| formula | space group | functional | share of polar phonons in the pure crystal's scattering of holes at 600 K [%] | ratio of the best axis's peak power factor with holes at 600 K by AMSET to the worst axis's at that doping | peak power factor with holes at 600 K by AMSET along the best axis [μW/(cm K²)] | conductivity with 10¹⁹ holes per cm³ at 600 K by AMSET [S/cm] | mobility with 10¹⁹ holes per cm³ at 600 K by AMSET [cm²/(V s)] |
|---|---|---|---|---|---|---|---|
| cubic ScRhTe | F-43m | AMSET without the carriers' screening of phonons (r2SCAN's bands fitted to HSE06's, with spin-orbit coupling) | 95 | 1.0 | 30.9 | 163 | 102 |